Calculated properties

| formula | space group | functional | conduction-band effective mass [m₀] |
|---|---|---|---|
| RbK4CuO2Se | P4/mmm | MGGAC | 1.28 |
| C21H16O2S | P1 | r2SCAN+rVV10 | 14.00 |
| YAgSe2 | P-3m1 | r2SCAN | 0.67 |
| ferroelectric orthorhombic ZrO2 | - | mBJ | 1.42 |
| C13H12O3 | P21 | r2SCAN+rVV10 | 8.80 |
| CsNaAsH | P3m1 | r2SCAN+rVV10 | 0.31 |
| NaTl2YF6 | C2/m | r2SCAN | 0.50 |
| KCu2AsO4 | I222 | PBEsol+U+D3(BJ) | 0.50 |